* TeSe2 (C2, monoclinic): r2SCAN+rVV10 and r2SCAN maximum longitudinal piezoelectric modulus e 1.63 C/m², longitudinal piezoelectric d constant maximised over direction 100 pC/N, highest shear-mode piezoelectric charge coefficient 153 pC/N, hydrostatic piezoelectric strain coefficient (magnitude) 27.9 pC/N, longitudinal piezoelectric g constant maximised over direction 285 mV m/N, maximum k_t² 36.1 %
* Zr3Co2Ga4 (C2/m, monoclinic): r²SCAN ΔEf -0.5 eV atom⁻¹
* FrNp2F8 (C2/m): r2SCAN+U Np local moment 3.09 μB
* LiBaP (P6_3/mmc, hexagonal), p-type transport: r2SCAN + SOC peak thermoelectric power factor per relaxation time at room temperature 7.1 ×10¹⁰ W/(m K² s), peak thermoelectric power factor per relaxation time at 600 K 27 ×10¹⁰ W/(m K² s), peak thermoelectric power factor per relaxation time at 900 K 50 ×10¹⁰ W/(m K² s)
* Ca2UMoO6 (R3, rhombohedral): r2SCAN+U saturation magnetization 0.34 T
* HgCd3Te4 (I-42m, tetragonal): r2SCAN+rVV10 cell volume per atom 35 Å³ per atom
* NaH3As2O7 (C2/m, monoclinic): r²SCAN E_hull 0.0 meV/atom, cohesive energy (E_coh) 3.94 eV atom⁻¹, density 3.31 g cm⁻³
* Nd3Pt2 (R-3): r²SCAN per-atom electron population of the occupied Nd(5d) states 2.1, band center ε_5d − EF of occupied Nd states -2.26 eV, per-atom electron population of the occupied Pt(5d) states 9.0, band center ε_5d − EF of occupied Pt states -3.55 eV
* cobalt ultraphosphate (P2_1/c, monoclinic): r2SCAN+U electric field gradient Vzz at Co 8.29 ×10²¹ V/m², quadrupole asymmetry parameter for cobalt 0.48, modulus of the cobalt nuclear quadrupole coupling e²Qq/h 84.2 MHz, position of the highest-frequency peak in the cobalt NQR spectrum 17.6 MHz
* alpha-Al2O3 (R-3c), Ca on Al's site next to N on O's site: HSE (remark: Ca_Al–N_O(+5) may not be converged) total magnetic moment in charge state +5 1 μB
* PtHBr (Ama2, orthorhombic): r2SCAN+rVV10 nearest-neighbour Pt–H distance 1.68 angstrom, nearest-neighbour Pt–Br distance 2.50 angstrom
* Ni3In2Te2 (C2/m): r²SCAN DOS near EF (about ±0.2 eV) 0.447 states/eV per atom
* GeSi11C12 (P31m, trigonal): r²SCAN density 3.48 g cm⁻³, formation energy with respect to competing phases 34 meV/atom, cohesive energy (E_coh) 6.35 eV atom⁻¹
* Sc8CSe4S3 (R-3m, rhombohedral): r²SCAN cell volume per atom 18 Å³ per atom
* AgGaGeSe4 (I-4, tetragonal), at a temperature of 300 K: r2SCAN+rVV10 lattice thermal conductivity along the a axis 2.3 W/m·K, lattice thermal conductivity along the b axis 2.3 W/m·K, c-axis lattice thermal conductivity 2.5 W/m·K
* tetragonal strontium hafnate, Bi atom occupying a Hf lattice site (BiHf), 1 out of 8: DD-r2SCANH (remark: doubtful) total spin moment per cell 0.500 μB, maximum spin magnetic moment on a single atom 0.112 μB
* HfAgGe2 (P4/nmm, tetragonal), Al atom occupying a Ge lattice site (AlGe) (next to 4 Ge and 4 Hf), 1 out of 16: GGA-PBEsol DOS near EF (about ±0.4 eV) 0.404 states/eV per atom
* zirconium germanate (P4/nbm, tetragonal): HISS computed VBM–CBM gap 6.4 eV
* CaY4S7 (Cm): r²SCAN root-mean-square displacement of Ca along one axis at 298 K 0.090 angstrom, root-mean-square displacement of Y along one axis at 298 K 0.096 angstrom, root-mean-square displacement of S along one axis at 298 K 0.105 angstrom
* BiSbSe3 (Pnma, orthorhombic): r2SCAN+rVV10 electron effective mass along b 0.13 m_e, electron effective mass along a 0.31 m_e, electron m* (∥ c) 0.89 m_e
* AgIn4AlTe8 (P-42m, tetragonal): r2SCAN+rVV10 highest phonon frequency ω_max 317 1/cm, ωLO,max at Γ 317 1/cm, average phonon wavenumber 116 1/cm, Debye temp. (from avg. phonon frequency) 222 K, maximum phonon gap width Δω_max 63 1/cm, vibrational zero-point energy 21.5 meV/atom
* skutterudite rhodium triarsenide: revTPSS ΔEf -0.4 eV atom⁻¹
* ZnO(11-20) [P6_3mc]/GaN(11-20) [P6_3mc], fit 2: r2SCAN+rVV10 ideal work of separation 3.53 J m⁻², minimum atom–atom distance between film and substrate 1.93 angstrom, interface dipole potential step ΔV -0.182 eV
* Ag2MnSiSe4 (Pmn21): r2SCAN+rVV10 centroid of the Ag-projected phonon DOS 75 1/cm, centroid of the Mn-projected phonon DOS 153 1/cm, centroid of the Si-projected phonon DOS 355 1/cm, centroid of the Se-projected phonon DOS 150 1/cm
* NbIn2 (P4/mmm, tetragonal): r²SCAN reflectivity at 450 nm 49 %, reflectivity at 550 nm 47 %, reflectivity at 633 nm 47 %, reflectivity at 650 nm 46 %
* CsLi2TlCl6 (Cm, monoclinic): r2SCAN+rVV10 shifted to the HSE06 gap n∞ 1.75, high-frequency relative permittivity 3.07, index of refraction n for 589 nm light 1.81, Δn (long-wavelength limit) 0.015, birefringence Δn at 589 nm 0.017, Abbe's number 17
* Sc2ZrRh (P4/mmm): r²SCAN average Sc Bader charge 1.35 e, average Zr Bader charge -0.67 e, average Rh Bader charge -2.03 e
* alpha-quartz SiO2 (P3221), Mg on Si's site next to interstitial Na: HSE (remark: the host may rearrange around Mg_Si–Na_i(+2); the host may rearrange around Mg_Si(+1); a lower state of Mg_Si(+1) may be missing) binding energy of the complex (positive = bound) for EF at the VBM 0.43 eV
* Cs2TlLaO4 (I-4, tetragonal): r2SCAN+rVV10 mh* (ab plane) 2.1 m_e, c-axis hole effective mass 26 m_e
* CuU2Si2O10(OH)2·6H2O (P-1, triclinic): r²SCAN cell volume per atom 10 Å³ per atom
* crystalline TaYN2 on amorphous Al2O3 with 4.5 O/nm² between them: r²SCAN (remark: a learned potential made the glass; this method failed its lab check) effective work function 3.841 eV
* La2Co3CuGe4 (P-4m2): r²SCAN La 5d projected DOS at the Fermi level (states/eV per La atom) 0.47, La 4f projected DOS at the Fermi level (states/eV per La atom) 0.076, Co 3d projected DOS at the Fermi level (states/eV per Co atom) 0.78, Cu 3d projected DOS at the Fermi level (states/eV per Cu atom) 0.11, Ge 4s projected DOS at the Fermi level (states/eV per Ge atom) 0.027, Ge 4p projected DOS at the Fermi level (states/eV per Ge atom) 0.23